Q: What does r2SCAN give for CoPd₉V₂ in #123?
A: The product of resistivity and electron mean free path along the least favourable axis is 29.0 ×10⁻¹⁶ Ω m².

Task: estimate the r2SCAN result for HfIr4Zn2Ga in P4/mmm.
Answer: plasma frequency 5.01 eV, rms Fermi velocity ⟨v_F²⟩^(1/2) 9.27 ×10⁵ m/s, bulk resistivity × electron mean free path 18.5 ×10⁻¹⁶ Ω m², plasma frequency along the direction where it is lowest 4.81 eV, maximum Drude plasma frequency 5.37 eV and resistivity–mean free path product along the best axis 16.5 ×10⁻¹⁶ Ω m²

Q: What does PBEsol give for CdMg₃O₄ in #65 (under 5 GPa pressure)?
A: The V/N is 10 Å³ per atom.

Q: What does PBEsol give for Ta2Ir3Co3 in Pm?
A: The average DOS within approximately ±0.2 eV of the Fermi level is 0.668 states/eV per atom.

Q: What does r2SCAN give for Na on La's site in amorphous La2O3 (mean over sites, Fermi level at the valence band's top, against bcc Na and double hcp La) (remark: the same calculation in HSE06 failed its lab check; a learned potential made the glass)?
A: The E_form for charge state 0 is 6.89 eV, the E_form for charge state -1 is 7.87 eV and the E_form for charge state -2 is 8.21 eV.

Q: What does r2SCAN+rVV10 give for Bi₂Mg₂Sr in #164 (remark: without LO-TO splitting)?
A: The highest-frequency Γ mode without LO–TO splitting is 235 1/cm.

Task: estimate the r2SCAN result for the (103) surface of MgBeSe2 in I-42d.
Answer: γ_surf 0.7 J m⁻²

Task: estimate the PBEsol result for Ag4Al in Immm.
Answer: K_0 118 GPa

Task: estimate the r2SCAN+U and HSE06 result for CrF₆In in #148.
Answer: ω_LO,max 669 1/cm

Task: estimate the r2SCAN result for BNi₄Pr in #191.
Answer: elastic constant C11 264 GPa, elastic constant C12 109 GPa, elastic constant C13 104 GPa, elastic constant C33 291 GPa and elastic constant C44 67.7 GPa

Task: estimate the r2SCAN result for Au₂MgMn in #123.
Answer: ε_1 at 633 nm -13 and ε″(633 nm) 15

Task: estimate the r2SCAN with HSE06 band edges result for a Sr-site vacancy in Ruddlesden-Popper HfO₄Sr₂ in #139 (remark: further charges may be stable; The perfect crystal gains by a distortion that a defect or a carrier set off in another calculation, so it is probably unstable at 0 K, and these numbers are for the undistorted form).
Answer: transition level ε(2+/0) measured from the VBM 0.27 eV, transition level ε(2+/0) measured down from the CBM 5.00 eV, transition level ε(0/1-) measured from the VBM 0.99 eV, transition level ε(0/1-) measured down from the CBM 4.28 eV, transition level ε(1-/2-) measured from the VBM 1.14 eV and transition level ε(1-/2-) measured down from the CBM 4.12 eV

Task: estimate the r2SCAN + SOC result for free carriers (electrons) in double perovskite Ba₂HoNbO₆.
Answer: thermoelectric power (TEP) at 900 K with doping of 1e+18 per cubic centimetre -773 uV/K, thermoelectric power (TEP) at 900 K with doping of 1e+19 per cubic centimetre -575 uV/K, thermoelectric power (TEP) at 900 K with doping of 1e+20 per cubic centimetre -376 uV/K and thermoelectric power (TEP) at 900 K with doping of 1e+21 per cubic centimetre -180 uV/K

Task: estimate the r2SCAN with HSE06 band edges result for Ba-site Sr in Ba₂HN in #166 (Δμ at the growth limit of lowest defect ΔH_f).
Answer: formation energy in the +4 charge state with the Fermi level at the valence band maximum -2.79 eV and formation energy in the +3 charge state with the Fermi level at the valence band maximum -2.24 eV

Task: estimate the r2SCAN result for tysonite F₃La in #165.
Answer: slope of E_g versus pressure 42.5 meV/GPa, computed bandgap volume deformation potential α_V -4.79 eV, computed volume deformation potential of the minimum direct band gap -4.79 eV and bulk modulus under hydrostatic loading 113 GPa
As measured, F3La (P-3c1) has a bulk modulus of 100 GPa.

Q: What does r2SCAN give for a neutral O vacancy (site 3 of 3) in SrTiVO5 in C2/c (32-atom cell) (remark: doubtful: differences from other cells or methods may come from unequal k-meshes, smearings or other settings)?
A: The maximum spin magnetic moment on a single atom is 1.278 μ_B.